* SrIn2Ga2 (I4/mmm): r2SCAN meta-GGA average Sr Bader charge 1.42 e, average In Bader charge -0.37 e, average Ga Bader charge -0.34 e
* orthorhombic Bi2TeS5 (Cmcm, orthorhombic): r2SCAN+rVV10 average Bi Bader charge 1.40 e, average Te Bader charge 1.25 e, average S Bader charge -0.81 e
* orthorhombic Mg3Zr5 (Cmmm, orthorhombic): r2SCAN meta-GGA average Mg Bader charge 1.27 e, average Zr Bader charge -0.76 e
* monoclinic Ag9Ge2O8I (C2/m, monoclinic): r2SCAN meta-GGA average Ag Bader charge 0.57 e, average Ge Bader charge 2.41 e, average O Bader charge -1.19 e, average I Bader charge -0.47 e
* orthorhombic CsZnTiOF5 (Imma, orthorhombic): r2SCAN meta-GGA average Cs Bader charge 0.95 e, average Zn Bader charge 1.54 e, average Ti Bader charge 2.46 e, average O Bader charge -1.14 e, average F Bader charge -0.76 e
* KB5O7(OH)2 (P21/c): r2SCAN meta-GGA average K Bader charge 0.91 e, average H Bader charge 0.64 e, average B Bader charge 2.43 e, average O Bader charge -1.59 e
* Zr2MnPt (P4/mmm): r2SCAN meta-GGA average Zr Bader charge 1.29 e, average Mn Bader charge -0.80 e, average Pt Bader charge -1.78 e
* tetragonal ZrTaCu (P4/nmm, tetragonal): r2SCAN meta-GGA average Zr Bader charge 1.15 e, average Ta Bader charge -0.43 e, average Cu Bader charge -0.72 e
* Cr5Co6Ru (Cmmm): r2SCAN meta-GGA average Cr Bader charge 0.66 e, average Co Bader charge -0.47 e, average Ru Bader charge -0.48 e
* monoclinic MnVO4·H2O (C2/c, monoclinic): r2SCAN+U average Mn Bader charge 1.91 e, average V Bader charge 2.32 e, average O Bader charge -1.10 e, average H Bader charge 0.64 e
* monoclinic ZnGeF4 (C2/c, monoclinic): r2SCAN+rVV10 average Zn Bader charge 1.52 e, average Ge Bader charge 1.54 e, average F Bader charge -0.76 e
* Y2CoPt3Ga4 (P-4m2): r2SCAN meta-GGA average Y Bader charge 1.84 e, average Co Bader charge -0.19 e, average Pt Bader charge -1.59 e, average Ga Bader charge 0.32 e